formula, space group, theory, D_calc [g cm⁻³]
HgBiS2Cl, P21/m, LDA, 6.82